BaMgF4 [Cmc21] was studied in vdW-DF2, where its unit cell volume (Z = 4) equals 370.8 Å³. niobium tin carbide MAX phase was studied in r²SCAN, where its cell volume equals 127.2 Å³ and its number of formula units Z equals 2. NaCl-type yttrium monoselenide was studied in r²SCAN, where its unit-cell volume (8 atoms) equals 191.0 Å³. Within HSE06+D3, Y2Po2Te [R-3m] is found to have a unit-cell volume (hexagonal axes) of 501.0 Å³ and a number of formula units Z of 3. Within r²SCAN, CaAgMgF6 [P42nm] is found to have a volume of the unit cell (18 atoms) of 245.7 Å³. Within AM05, ZnSbP [R3m] is found to have a unit cell volume (hexagonal axes) of 178.3 Å³ and a number of atoms in the cell of 9. Within r²SCAN+rVV10, TlLaSe2 [R-3m] is found to have a unit cell volume (hexagonal axes) of 380.3 Å³ and a number of formula units Z of 3. C5H6Cl2HgI2N2 [P-1] was studied in r²SCAN+rVV10, where its cell volume V (36 atoms) equals 591.1 Å³. Within r²SCAN+U, Sr3Cu2Mo4O16 [P-1] is found to have a unit-cell volume of 704.5 Å³ and a number of atoms in the cell of 50. Sm2Ru3Ge5 [P4/mnc] was studied in r²SCAN, where its conventional cell volume (Z = 4) equals 705.6 Å³. Within PBEsol, Mg2CdSe3 [Cc] is found to have a volume of the conventional unit cell (Z = 4) of 642.5 Å³ and a volume per atom of 26.77 Å³. Within AM05, rock-salt CdS [Fm-3m] is found to have a volume of the conventional unit cell (Z = 4) of 158.7 Å³ and a volume per atom of 19.84 Å³. Sn2Ge2SeTe3 [P-1] was studied in N12, where its unit cell volume equals 221.3 Å³ and its number of formula units Z equals 1. vacancy-ordered double perovskite Cs2PtCl6 [Fm-3m] was studied in MACE-MPA-0 (machine-learned potential), where its unit cell volume (Z = 4) equals 1224 Å³. K2O2 (potassium peroxide) [Cmce] was studied in r²SCAN+rVV10, where its unit cell volume equals 294.7 Å³, its number of atoms in the cell equals 16 and its volume per atom equals 18.42 Å³. Within r²SCAN, BiSeO [I4/mmm] is found to have a cell volume of 248.2 Å³ and a number of formula units Z of 4. NbRuIn2Sn3 [Fmm2] was studied in r²SCAN, where its cell volume (Z = 40) equals 6227 Å³. BaSrZnCd3Al2Si2 [P1] was studied in r²SCAN, where its cell volume V equals 231.1 Å³, its number of formula units Z equals 1 and its volume per atom equals 23.11 Å³. Within r²SCAN, Ta2GaAl [P4mm] is found to have a unit cell volume of 67.00 Å³ and a number of formula units Z of 1. Within SevenNet-0 (machine-learned potential), Zr3Pd2NiAl3 [P-62m] (remark: doubtful: it relaxed to a cell whose proportions differ from the given one's by over 8%) is found to have a unit cell volume of 156.9 Å³ and a number of atoms in the cell of 9. Si8C2Sn5Ge [I-42m] was studied in PBEsol, where its unit cell volume equals 676.5 Å³ and its number of formula units Z equals 2. Li2Ga2SiS6 [Cc] was studied in r²SCAN+SOC, where its unit-cell volume equals 913.2 Å³ and its number of formula units Z equals 4. Within r²SCAN+rVV10, ScVO4 (scandium vanadate) [P-1] is found to have a cell volume V (Z = 2) of 128.4 Å³. Within PET-OMat-S (machine-learned potential), AgCuTa2O6 [R32] is found to have a unit cell volume (hexagonal axes) of 354.7 Å³ and a number of formula units Z of 3.